CuNiS2 (space group Pmn21) by r2SCAN => colour CIELAB (L*) 80, colour CIELAB (a*) 1, colour CIELAB (b*) 10, colour CIELAB (C*) 10
Na2TiSb2Se6 (space group C2/m) by r2SCAN+rVV10 => theoretical least direct gap with spin-orbit coupling 0.52 eV